Computed values

1. Sc5Al4 (space group P63/mcm): phonons alone in PBEsol, at 300 K electron MFP at 300 K 2.1 nm
2. monoclinic Y3S5 (space group P21/c): r²SCAN+rVV10 density ρ 4.14 g/cm3, energy relative to competing phases 45 meV atom⁻¹, cohesive energy E_c 5.79 eV/atom